CuAsBr (R-3m, No. 166) by r²SCAN+rVV10 => Vzz(Cu) 2.83 ×10²¹ V/m², quadrupole asymmetry parameter for copper 0.00, size of the Cu NMR quadrupolar coupling CQ 15.1 MHz, position of the highest-frequency peak in the copper NQR spectrum 7.53 MHz, Vzz(As) -16.2 ×10²¹ V/m², quadrupole asymmetry parameter for arsenic 0.00
c-In2O3, In vacancy next to Zr substituting for In (V_In–Zr_In) by PBE0 (remark: the host may rearrange around Zr_In–v_In(+1)) => (2-/1+) level relative to the valence band maximum 2.13 eV
C7H7N3O6 (P-1, No. 2) by r²SCAN+rVV10 => ΔE_hull 292 meV/atom, cohesive energy per atom 4.89 eV atom⁻¹, ρ_calc 1.77 g/cm³
Ca2YPaSb4 (P2/m, No. 10) by r²SCAN+rVV10 shifted to the HSE06 gap => calculated E_onset − Eg 0.26 eV, absorption threshold for vertical transitions at α = 10 μm⁻¹ 1.16 eV, absorption coefficient at 589 nm from direct transitions 45 per μm, ideal solar cell efficiency for a 0.5 μm thick absorber with direct absorption only 8.9 %
C10H10FeN12O2 (P21/c) by HSE06 hybrid DFT => calculated smallest direct band-gap energy Eg,dir 2.63 eV, calculated fundamental gap including spin–orbit effects 2.62 eV
MnV5O12 (C2, No. 5) by r²SCAN+U => density of states effective mass for electrons 4.2 m₀, 300 K effective density of conduction-band states NC 2.2e+20 cm^-3, energy of the next same-spin conduction band above the lowest conduction band 0.00 eV, exchange splitting between the conduction band minima of the two spin channels 0.32 eV, effective mass (holes) 2.5 m₀, hole DOS mass mdh 1.9 m₀
Gd3NpO4Br4 (Amm2) by r²SCAN+rVV10 => nearest-neighbour bond length d(Gd–O) 2.26 angstrom, nearest-neighbour bond length d(Np–O) 2.33 angstrom, nearest-neighbour bond length d(Gd–Br) 3.16 angstrom
Ti4SnTe8 (F-43m), (001) surface, 5.6 Å film by r2SCAN meta-GGA => density of states within about 0.2 eV of the Fermi energy 0.449 states/eV per atom, spin polarization near EF 84.04 %, largest on-site spin moment 0.902 μB
NiSi (Pnma), F migration by the interstitial mechanism, orthorhombic by r2SCAN meta-GGA => migration barrier along [0 1 0] 0.66 eV, activation barrier for 3D migration (upper bound) 0.82 eV
AuCr3O8 (C2/m, No. 12) by r²SCAN+U => density of states effective mass for electrons 7.6 m₀, 300 K effective density of conduction-band states NC 5.3e+20 cm^-3, energy of the next same-spin conduction band above the lowest conduction band 0.01 eV, effective mass (holes) 2.7 m₀, hole DOS mass mdh 2.8 m₀, hole effective density of states (Nv) at room temperature 1.1e+20 cm^-3
huntite-type GdAl3(BO3)4, T = 600 K by r2SCAN meta-GGA => lattice thermal conductivity (kL) 5.3 W/(m·K), κL (isotopically pure) 5.3 W/(m·K), κL at 100 nm grain size 4.7 W/(m·K), lattice component of thermal diffusivity 1.4 mm²/s, volumetric specific heat at constant volume 3.78 MJ/(m³ K), heat-capacity-weighted anharmonic linewidth (% of frequency) 2.4
Ti2O(PO4)2 (P-1) by r2SCAN meta-GGA => effective electron mass at 6° to the b* axis 12 m₀, electron effective mass at 8° from the normal to the bc plane 27 m₀, electron effective mass at 6° from the c axis 35 m₀
TiIr4Al3 (I4/mmm, No. 139) by r2SCAN meta-GGA => average Bader volume of Ti 8.4 Å^3, average Bader volume of Ir 22.3 Å^3, average Bader volume of Al 4.4 Å^3
BaAu12 (C2/m, No. 12), neutral Au vacancy (V_Au) (site 4 of 6), 26-atom supercell, Au-rich conditions by DFT (PBEsol) => energy of formation 0.35 eV
Co3Ga2 (P4/mmm, No. 123) by r2SCAN meta-GGA => volume 11.6 A^3/atom
Co2CuAl3 (P4/mmm), (101) surface, 5.4 Å film by DFT (PBEsol) => average nearest-neighbor distance 2.408 angstrom, height difference between the highest and lowest nuclei in the film 4.519 angstrom, shortest nearest-neighbor distance 2.348 angstrom
MgPd15Sb4 (P4/mmm, No. 123) by r2SCAN meta-GGA => ρλ figure of merit along the worst transport axis 40.5 ×10⁻¹⁶ Ω m²
hexagonal Hf(0001)/hexagonal PtSb(10-10) stack by r²SCAN+rVV10 => work of separation (WoS) 3.27 J/m2, minimum interfacial distance 2.64 angstrom, contact potential difference V_CPD 0.0128 eV
Cs2LiCu2Br6 (C2/m, No. 12) by r²SCAN+U+rVV10 => ΔEf -1.28 eV atom⁻¹
Ba6Sr7Ca16 (Fm-3m) by r2SCAN meta-GGA => μ_0M_s 0.005 T, Fermi-level spin polarization -1 %
infinite-layer SrFeO2 by r²SCAN+U => mean net atomic charge of Sr from Bader analysis 1.57 e, mean net atomic charge of Fe from Bader analysis 1.25 e, mean net atomic charge of O from Bader analysis -1.41 e
ScMn3P3 (R3m, No. 160) by r²SCAN+rVV10 => volume 16.8 A^3/atom
hexagonal CoNiP (P-62m, No. 189) by r2SCAN meta-GGA => shear modulus G 97.8 GPa, Young's modulus (Y) 258 GPa, Poisson's coefficient ν 0.32, ρ_calc 7.81 g/cm³, bulk modulus −V(∂P/∂V) 235 GPa, Ranganathan–Ostoja-Starzewski anisotropy index 0.17
CaAgP (F-43m, No. 216) by HSE06 hybrid DFT => calculated smallest valence-to-conduction band gap at the same k-point 0.736 eV
LiAuI2 (R-3m, No. 166) by r²SCAN+rVV10 shifted to the HSE06 gap => long-wavelength refractive index 2.09, ε∞ 4.36, n at 589 nm 2.17, Δn (long-wavelength limit) 0.449, birefringence at 589 nm 0.513, Abbe number 19
V4Ga2N (I41/amd, No. 141) by r2SCAN meta-GGA => ΔEf -0.57 eV atom⁻¹
Na2Si3P3 (C2/m, No. 12) by r2SCAN meta-GGA => average Bader volume of Na 10.4 Å^3, average Bader volume of Si 16.3 Å^3, average Bader volume of P 33.8 Å^3
Y2Pt3InGa4 (P-4m2) by r2SCAN meta-GGA => hyperbolic bandwidth 0.00 eV, mean ε2 over 800–2500 nm (interband only, no Drude term) 32
MgCdSn2As4 (I-4, No. 82), Al substituting for Sn (Al_Sn), Wyckoff position 2b at (0, 0, 0.5), most favourable chemical potential limit for the defect by r²SCAN+rVV10 with HSE06 band edges => formation energy for EF in the middle of the band gap 0.52 eV
LaOsN3 (P21/c) by r2SCAN meta-GGA => 2p orbital population per N atom (occupied states) 3.9, band center ε_2p − E_VBM of occupied N states -4.41 eV
SrCaPt2Mg (Imm2, No. 44), with the lattice vectors of SrCaPt2Ga by DFT (PBEsol) (remark: without LO-TO splitting) => highest phonon wavenumber at q = 0 (without LO–TO splitting) 346 1/cm
ordered Sn0.5Si0.5O2 (I-4, No. 82) by r2SCAN meta-GGA => bulk modulus 20 GPa